Crystal  Space group  System  experiment  Theory  Remark  Result
Ca3Mn2Si3O12  I4_1/a  temperature: 300 K  -  r2SCAN+U  -  cubic anharmonic force as a percentage of the harmonic force at classical thermal displacements 14; percent 4-phonon contribution to τ⁻¹ of heat-carrying phonons 6; wave-like tunneling share of κ_L in percent 36
SrYAuSe3  Pnma  point defect Va_Y, growth conditions most conducive to defect formation  -  r2SCAN+rVV10 with HSE06 band edges  -  E_form at the VBM (q = -3) 2.90 eV
LaRhAs  I4_1md  -  -  DFT (r2SCAN)  -  formation energy -1.28 eV atom⁻¹
BaLaAu2As2  P-3m1  -  -  mBEEF  doubtful: it includes the strain energy of another functional's geometry  formation energy -1.15 eV atom⁻¹
Ti3Mo3CN5  P3m1  -  -  hybrid DFT (HSE06)  -  calculated VBM–CBM gap 0.00 eV
Ag3Sn2Ge3P6  I-43m  point defect Va_Ag^{0}  -  DFT (r2SCAN)  -  change in total supercell magnetisation on introducing a vacancy 0.00 μ_B
ordered In0.5Ga0.5  Pmmm  -  -  DFT (r2SCAN)  -  real part of the relative permittivity at 633 nm -50; ε_2 at 633 nm 21
CoNi3  R-3m  (0001) plane strained biaxially by +0.8%  unstrained CoNi3 (Fm-3m): saturation moment per atom 0.9 μB (extrapolated to 0 K and infinite field, magnetic induction)  HISS  -  magnetic moment per atom 1.20 Bohr magnetons per atom
K5O2Cl2  C2/m  -  -  r2SCAN+rVV10  -  volume per atom 26.3 Å³/atom
AgTaTeO6  P-31c  holes  -  r2SCAN + SOC  The undoped crystal's own electrons and holes change the coefficient by 10 μV/K or more up to 10¹⁹ per cm³ at 900 K, and the second set's often at heavier doping and lower temperature too. Those values, of which some even have their sign reversed, hang on the gap, and on giving electrons and holes the same relaxation time. r2SCAN usually makes a gap too narrow. HSE06 gives these bands a gap of 2.26 eV  thermopower at 900 K for a doping level of 1e+19 cm⁻³ 572 uV/K; thermopower at 900 K for a doping level of 1e+20 cm⁻³ 422 uV/K; thermopower at 900 K for a doping level of 1e+21 cm⁻³ 225 uV/K
Sr4BiPO  I4mm  -  -  r2SCAN+rVV10 and r2SCAN  signs depend on the cell's orientation  piezoelectric strain constant d15 -3.2 pC/N; piezoelectric strain constant d31 -2.1 pC/N; piezoelectric strain constant d33 7.4 pC/N
BeSiO3  Ibam  temperature: 300  -  hybrid DFT (HSE06)  -  c-axis lattice thermal conductivity at 300 K from the Boltzmann transport equation with HSE06 28.49 W m-1 K-1